HoNi5Si3 (Pnma)
functional: r²SCAN
unit cell volume: 457.2 Å³
number of formula units Z: 4